First-principles data

- zinc-blende CdTe (No. 216), cadmium vacancy paired with arsenic substituting for tellurium: HSE (remark: the host may rearrange around As_Te–v_Cd(-1); As_Te–v_Cd can rearrange into a lower defect) association energy (isolated defects minus complex) for (As_Te–V_Cd)¹⁻ from As_Te¹⁻ + V_Cd⁰ 0.42 eV
- ordered Hf₀.₅Zr₀.₅O₂ (No. 7), strontium substituting for hafnium paired with lanthanum substituting for zirconium, an ordered alloy: HSE (remark: the host may rearrange around La_Zr–Sr_Hf(+1); the host may rearrange around Sr_Hf(+1)) association energy (isolated defects minus complex) for (La_Zr–Sr_Hf)¹⁺ from La_Zr⁰ + Sr_Hf¹⁺ 0.30 eV